Crystal	Symmetry	Theory	Result
CaO6Sc2Zr	R32, rhombohedral	MACE-MPA-0 (machine-learned potential)	unit-cell volume (hexagonal axes, 30 atoms) 376.7 Å³
Pb5SSe4	R3m	DFT (LDA)	unit cell volume (hexagonal axes) 1010 Å³; number of atoms in the cell 30; volume per atom 33.65 Å³
Ba2Cu3O4Cl2	I4/mmm	DFT (r2SCAN)	conventional cell volume 430.1 Å³; number of formula units Z 2
CS3Sc4	Cmmm, orthorhombic	hybrid DFT (HSE06)	unit-cell volume (16 atoms) 261.9 Å³
As2Pt2Yb	Fmmm, orthorhombic	DFT (r2SCAN)	cell volume V 383.8 Å³; number of formula units Z 4; volume per atom 19.19 Å³
platinum pernitride	Pa-3, cubic	hybrid DFT (HSE06)	conventional cell volume (Z = 4) 109.4 Å³
Co3NRh	Pm-3m, cubic	DFT (PBE)	cell volume 54.25 Å³; number of formula units Z 1
Al5CoNi4	P4/mmm, tetragonal	MEAM (force field)	cell volume (10 atoms) 119.0 Å³
indium(III) antimonide-I	-	DFT (LDA)	unit cell volume 266.4 Å³; number of formula units Z 4
Co4FeMn3	P4/mmm, tetragonal	rVV10	conventional cell volume 94.01 Å³; number of atoms in the cell 8
Cl8TlV2	P-1, triclinic	DFT (r2SCAN)	conventional cell volume 277.6 Å³; number of atoms in the cell 11; volume per atom 25.24 Å³
CaNNbO2	P4mm, tetragonal	DFT (PBEsol)	unit cell volume 66.86 Å³; number of formula units Z 1
GaAl2P3	I-4m2	GFN1-xTB (tight binding)	cell volume (Z = 2) 261.2 Å³
CsO6ScSe2	Pnma, orthorhombic	rVV10	conventional cell volume 690.4 Å³; number of formula units Z 4
dicobalt silicide	I4/mmm, tetragonal	DFT (PBEsol)	unit cell volume (6 atoms) 62.16 Å³
Al5RuTi4	P4/mmm, tetragonal	DFT (r2SCAN)	unit cell volume (Z = 1) 156.5 Å³